| formula | space group | theory | remark | net magnetic moment [μB per formula unit] |
|---|---|---|---|---|
| chalcopyrite ZnSnP2 | I-42d | r2SCAN+rVV10 | - | 0.00 |
| Ca3ScNiO6 | R-3c | DFT (r2SCAN) | another spin order may be lower | 1.00 |
| LaTi4Pd2 | P4/nmm | DFT (r2SCAN) | the magnetic order is undecided | 0.00 |
| Fe2Co3Pd4 | C2/m | DFT (r2SCAN) | another spin order may be lower | 13.47 |
| copper(I) hexafluorophosphate | R-3 | r2SCAN+rVV10 | - | 0.00 |
| Eu2Ir9B6 | P6/mmm | DFT (r2SCAN) | - | 13.1 |
| Rh3Sn2Sb | P-62m | DFT (r2SCAN) | - | 0.00 |
| Y2SnSi2 | P4/mbm | DFT (r2SCAN) | - | 0.00 |
| BaSrZrO4 | P-421m | DFT (r2SCAN) | - | 0.00 |
| Zn6PtO8 | Pnnm | hybrid DFT (HSE06) | - | 0.00 |
| Pd2Ta4O13 | P-1 | DFT (r2SCAN) | the magnetic order is undecided | 0.44 |
| Ca2CrVO6 | C2/m | DFT-PBEsol | another spin order may be lower | 2.82 |
| Ta3Fe3Ni3AlGa2 | Imm2 | DFT (r2SCAN) | another spin order may be lower | 5.97 |
| RbTaMoO6 | Cc | DFT (r2SCAN) | - | 0.00 |
| AgFeCl6 | P2/m | r2SCAN+rVV10 | - | 0.00 |
| Li2LaGdNb20O32 | P1 | DFT (r2SCAN) | the magnetic order is undecided | 7.00 |